Simulation summary

Calculations on Mn1 P1 Ta1 (P-62m) with DFT-r2SCAN yield a mean interband ε2 from 800 to 2500 nm of 44.
Calculations on Bi1 Hf1 Pd2 (P4/mmm) with DFT-r2SCAN yield an interband ε2 (3 eV) of 17 and an interband ε2 (5 eV) of 11.
Calculations on P1 Si1 Ta4 (P4/mcc) with DFT-r2SCAN yield a unscreened plasma energy of free electrons of 3.93 eV, a least unscreened plasma energy over polarisations of 3.76 eV, a lowest plasmon of 21.54 eV, a sunlight absorbed by an opaque piece of 44 %, a daylight through a 10 nm film of 20 % and a width of hyperbolic range of 0.00 eV.
Calculations on Cs4 Hg2 Pb1 Sn1 (Amm2) with DFT-r2SCAN yield an energy above hull of 0.0 meV/atom, a cohesive energy of 1.56 eV/atom, a density of 5.52 g/cm³ and a formation energy with spin-orbit coupling of -0.366 eV/atom.
Calculations on Al2 Au4 Cu1 Sr1 (R-3m) with DFT-r2SCAN yield a volume of 19.4 Å³ per atom.
With r2SCAN+rVV10, we obtain for a (10-10) slab of Ba2 Ca1 Te3 (P-3m1) (terminated by Te (out of BaTe), with Ba (out of BaTe) and CaTe beneath, from the bulk band edges) a surface ionization energy of 5.84 eV.
Calculations on Ba2 F8 Si1 (C2/m) with PBEsol+D3 yield a volume of 16.0 Å³ per atom.
With DFT-r2SCAN, we obtain for Li4 O4 Sn1 (Cmcm) a distance to the next valence band of 0.00 eV.
Calculations on K11 Li1 Mn4 O16 (I-42m) with r2SCAN+U yield an energy above hull of 7 meV/atom and a density of 2.84 g/cm³.
Calculations on stannite-type CuZn2GaSe4 with AMSET without the carriers' screening of phonons (r2SCAN's bands fitted to HSE06's, with spin-orbit coupling) yield a share of polar phonons in the pure crystal's scattering of holes at 600 K of 96 %, a ratio of the best axis's peak power factor with holes at 600 K by AMSET to the worst axis's at that doping of 1.0, a peak power factor with holes at 600 K by AMSET along the best axis of 17.0 μW/(cm K²), a conductivity with 10¹⁹ holes per cm³ at 600 K by AMSET of 25 S/cm and a mobility with 10¹⁹ holes per cm³ at 600 K by AMSET of 16 cm²/(V s).
With r2SCAN+SOC, we obtain for holes in Ag1 Pb1 Sm1 (P63mc) (remark: The undoped crystal's own electrons and holes change the coefficient by 10 μV/K or more up to 10²⁰ per cm³ at 300 K, up to 10²⁰ at 600 K and up to 10²¹ at 900 K, and the second set's often at heavier doping and lower temperature too. Those values, of which some even have their sign reversed, hang on the overlap, and on giving electrons and holes the same relaxation time. r2SCAN can close a real gap. In the DFT code and without spin-orbit coupling, HSE06 gives these bands no gap) a Seebeck coefficient at 300 K (doping 1e+18 per cm³) of -19 μV/K, a Seebeck coefficient at 300 K (doping 1e+19 per cm³) of -19 μV/K, a Seebeck coefficient at 300 K (doping 1e+20 per cm³) of -18 μV/K and a Seebeck coefficient at 300 K (doping 1e+21 per cm³) of 11 μV/K.
Calculations on O_N in N1 Sc2 Sn1 Ti1 (P4/mmm) (1 in 6) with DFT-r2SCAN yield a substitution energy of -1.65 eV.